First-principles data

We ran r2SCAN meta-GGA on wurtzite beryllium telluride and found that its E above hull is 6 meV/atom, its energy of cohesion is 3.49 eV per atom, its volumetric mass density is 5.01 g/cc and its spin-orbit-corrected formation energy per atom is -0.447 eV per atom. In the lab, BeTe (F-43m) shows a cohesive energy of 661 kJ/mol (heats of formation). In the lab, BeTe (zincblende, F-43m) shows a density of 5.1 g/cm³.